Simulation summary

Formula  Symmetry  Theory  Result
TiAlO3  R-3  SevenNet-0 (machine-learned potential)  unit-cell volume (hexagonal axes) 291.2 Å³; number of formula units Z 6; volume per atom 9.707 Å³
K2PuSi2O6  R-3m  DFT (r2SCAN)  cell volume V (hexagonal axes, Z = 3) 522.7 Å³
CSi3  P3m1  GFN1-xTB (tight binding)  unit cell volume (4 atoms) 65.15 Å³; volume per atom 16.29 Å³
La2Rh4NiPdB2  I4/mmm  hybrid DFT (HSE06)  unit cell volume 302.5 Å³; number of formula units Z 2